Simulation summary

PET-OMat-S (machine-learned potential) predicts that Mg2TeS5 (C2/c, no. 15) has a cell volume V of 727.0 Å³, a number of formula units Z of 4 and a volume per atom of 22.72 Å³.